r2SCAN run on Rh-Pd-In compound Rh₂PdIn₃ (#123) finished: volume-normalized absorption cross section of a small nanosphere in water (400–700 nm) = 23 μm²/μm³, volume-normalized absorption cross section of a small nanosphere in water (700–1350 nm) = 7.3 μm²/μm³
PBEsol run on Sr-Bi compound Sr₂Bi₃ (#71), same cell size and shape as Ba₂Bi₃ (remark: without LO-TO splitting) finished: maximum zone-center phonon frequency (no LO-TO splitting) = 106 1/cm
PBEsol run on YNbO4 (I41/amd) (remark: without LO-TO splitting) finished: maximum zone-center phonon frequency (no LO-TO splitting) = 896 1/cm [expt.: YNbO4 (M fergusonite (monoclinic), C2/c): highest zone-centre phonon 815 cm⁻¹ (powder, Raman-active modes only, Raman spectroscopy)]
r²SCAN+U run on Ba7MnFe6F34 (C2/m) finished: linear pressure coefficient of Eg = -65.0 meV/GPa, calculated slope of Eg versus the natural logarithm of volume = 3.69 eV, calculated aV (lowest direct gap) = 3.12 eV, logarithmic volume derivative of the magnetic moment = 0.02, B = 56.8 GPa